First-principles data

r²SCAN predicts that Pt3Cu5 [Cmmm] has a colour CIELAB (L*) of 83, a colour CIELAB (a*) of -1, a colour CIELAB (b*) of 5 and a colour CIELAB (C*) of 5.

r²SCAN predicts that InZr$_2$S [R3m, no. 160] has a unscreened plasma energy of free electrons of 3.56 eV, a least unscreened plasma energy over polarisations of 2.19 eV, a lowest plasmon of 14.78 eV, a sunlight absorbed by an opaque piece of 44 %, a daylight through a 10 nm film of 21 % and a width of hyperbolic range of 0.00 eV.

HSE06 predicts that sodium bifluoride [R$\bar{3}$m, no. 166] has a calculated band gap of 9.22 eV.

r²SCAN predicts that Al$_4$Zr$_2$C$_5$ [R$\bar{3}$m, no. 166] (at 600 kelvin) has a frequency below which heat is carried (50%) of 163 cm-1 and a frequency below which heat is carried (90%) of 383 cm-1.

PET-OMAD-S (machine-learned potential) predicts that In4TeN3 [Pm-3m] (remark: doubtful: the cell and its end members may not have kept one structure) has an energy of mixing from InTe and InN in the Fm-3m structure of 793.3 meV/atom.

HSE06 predicts that CuGa3As2Te2 [P-4m2] has a calculated least direct gap of 0.84 eV, a density of 5.59 g/cm³ and an energy above competing phases of 17 meV/atom.

r2SCAN+rVV10 gives amorphous Hf67Si28Al5 oxynitride with 50% N (remark: a learned potential made the glass) a mean Born charge (Al) of 3.03 e, a mean Born charge (Hf) of 4.68 e, a mean Born charge (N) of -2.93 e, a mean Born charge (O) of -2.45 e and a mean Born charge (Si) of 3.44 e.

r2SCAN+rVV10 gives RhCs$_3$Cl$_6$ [C2/m, no. 12] a bulk modulus of 20 GPa.

r²SCAN predicts that YCa$_3$B$_{24}$ [Cmmm, no. 65] has a mean Bader basin volume (Ca) of 13.0 Å³, a mean Bader basin volume (Y) of 15.2 Å³ and a mean Bader basin volume (B) of 9.4 Å³.

HSE06 predicts that lanthanum-site calcium neighboring lanthanum-site calcium in rhombohedral lanthanum aluminate [R$\bar{3}$c, no. 167] has a net spin moment (charge -2) of 0 μB.

HSE06 predicts that oxygen-site fluorine in C$_8$H$_7$KO$_2$S [P2$_1$/c, no. 14] (at (0.1, 0.06, 0.66) on a 4e lattice site) has a transition level above valence band (+1/0) of 1.58 eV and a transition level below conduction band (+1/0) of 2.73 eV.

HSE06 predicts that carbon [Fd$\bar{3}$m, no. 227] has an energy of formation of 0.06 eV per atom. As measured, C (Fd-3m) has a formation enthalpy of 1.897 kJ/mol (diamond, 298 K, from graphite).

MS1 gives AuAg$_3$O$_2$ [R$\bar{3}$m, no. 166] a volume of 17.9 Å³ per atom.

HSE06 predicts that sulfur-site chlorine neighboring sulfur-site chlorine in zinc-blende ZnS [F$\bar{4}$3m, no. 216] has a net spin moment (charge +2) of 0 μB.

PBEsol gives Sn$_3$MgS$_2$Se$_2$ [R$\bar{3}$m, no. 166] an energy of formation of -0.65 eV per atom.

r²SCAN gives cristobalite silica [P4$_1$2$_1$2, no. 92] (remark: signs depend on the cell's orientation) a piezoelectric stress coefficient (e14) of 0.01 C/m².